Formula	Space group	Case	Functional	Remark	Result
monoclinic TiMnTe₄	C2/m	-	MS0	-	magnetic moment per atom 0.55 Bohr magnetons per atom
ScSnNbO6	P42nm	-	r2SCAN meta-GGA	without LO-TO splitting	highest Γ-point phonon frequency 806 1/cm
A-La₂O₃	-	complex formed by a Sr dopant on a La site and a Zr dopant on a La site	HSE06 hybrid DFT	the host may rearrange around Sr_La–Zr_La(+1)	donor level (0/+) above E_v 0.76 eV; donor level (0/+) below E_c 4.54 eV
diamond (C)	-	complex formed by Mg at a substitutional site and interstitial H	r2SCAN meta-GGA	-	donor level (0/+) above E_v 0.77 eV; acceptor level (−/0) above E_v 1.65 eV
Sc2TiN3	Immm	-	DFT (PBEsol)	-	cell volume per atom 10.4 Å3/atom
trigonal HfTa₃CN₃	P3m1	-	SevenNet-l3i5 (machine-learned potential)	-	frequency of the lowest Γ-point optical mode (negative values denote imaginary frequencies) 72.91 1/cm
Mg2Pt3Ge	P63/mmc	-	r2SCAN meta-GGA	-	ε_1 at 633 nm -3.0; imaginary permittivity ε″ at 633 nm 19
MgHgZn2S4	R3m	-	r2SCAN meta-GGA	-	electron band mass 0.18 m_e